Simulation summary

[DFT-r2SCAN] rhombohedral GaBAs2 (R-3m): unit cell volume (hexagonal axes, Z = 3) = 186.8 Å³, volume per atom = 15.57 Å³